trigonal Na3InCl6, tellurium-on-chlorine substitution (TeCl), 1 in every 24 substituted | r2SCAN+rVV10 | total spin magnetic moment of the cell: 1 Bohr magnetons | highest spin magnetic moment among all atomic sites: 0.562 Bohr magnetons
AlB2-type YSi2(10-10) deposited on chalcopyrite AgInTe2(001) | r2SCAN+rVV10 (remark: this method failed a lab check: work of separation) | work of separation: 1.13 J/m²
CuAlGeTe4 in I-4, no. 82 | r2SCAN+rVV10 | elastic tensor component C11: 60.8 GPa | elastic tensor component C12: 30.6 GPa | elastic tensor component C13: 28.5 GPa | elastic tensor component C33: 58.5 GPa | elastic tensor component C44: 30.3 GPa | elastic tensor component C66: 34.7 GPa
Ba2Sr4Pd intermetallic in P2/m, no. 10 | r²SCAN | average Ba Bader charge: -0.22 e | average Sr Bader charge: 0.68 e | average Pd Bader charge: -2.26 e
TaIrSi (tantalum iridium silicide) in F-43m, no. 216 | TPSS | calculated direct gap Eg,dir: 1.440 eV
Ti2Ta4Nb5 intermetallic in P-1, no. 2 | r²SCAN | shear modulus μ: 41.3 GPa | E-modulus: 115 GPa | ν: 0.39 | ρ_calc: 10.9 g/cc | bulk modulus: 172 GPa | universal anisotropy index A^U: 0.43
BaSr4Au2O8 (barium strontium gold oxide) in I4/mmm, no. 139, barium vacancy (VBa) | r2SCAN with HSE06 band edges (remark: further charges may be stable) | trap level Et − Ev (-1/-2): 0.81 eV | trap depth Ec − Et (-1/-2): 2.21 eV
In3GaN2As2 in Cm, neutral H interstitial, 48-atom cell, from the pure elements | PBEsol+D3(BJ) (remark: doubtful: it includes the strain energy of another functional's geometry) | defect formation enthalpy ΔHf: -0.20 eV
KAcSnS4 (potassium actinium tin sulfide) in P21/m, no. 11 | r2SCAN+rVV10 | energy spacing of the two uppermost valence bands: 0.22 eV
CsAs4F13 in I-4, no. 82 | r²SCAN | largest phonon frequency in the Brillouin zone: 689 1/cm | highest Γ-point LO phonon wavenumber: 688 1/cm | mean phonon frequency: 256 1/cm | TD derived from the average phonon frequency: 491 K | widest phononic band gap: 196 1/cm | zero-point vibrational energy (ZPVE): 47.6 meV/atom
Na5CmO5 in C2/m | HSE | calculated bandgap energy: 0.59 eV
BaGaSnH (barium gallium tin hydride) in P3m1, no. 156 | HSE06+SOC | Seebeck coefficient S (undoped, DOS scattering, 600 K): 211 μV K⁻¹ | Seebeck coefficient S (undoped, DOS scattering, 900 K): 178 μV K⁻¹
Pr2O2Te(103) slab in I4/mmm, no. 139, top layer O, then Pr2Te | r²SCAN (remark: 4f levels left out) | height of occupied surface states above the valence-band maximum (VBM): 0.58 eV | direction-averaged surface stress (tensile positive): 1.5 N/m
CrPaTaO6 (chromium protactinium tantalum oxide) in C2/c, no. 15 | r2SCAN+U | E above hull: 174 meV/atom | ρ_calc: 7.62 g/cc | formation enthalpy with spin-orbit coupling: -3.074 eV/atom
zinc-blende BeTe(110) deposited on tetragonal AlInAs2(100) [zincblende (110)], fit 2 | r2SCAN+rVV10 | work of separation: 1.45 J/m² | minimum film–substrate interatomic distance: 2.23 Å | interface dipole: -0.10 eV
Hg3S2Se(010) slab in Cc, no. 9, film 19.0 angstroms in thickness | r2SCAN+D3(BJ)-ATM | surface electron affinity χ: 5.26 eV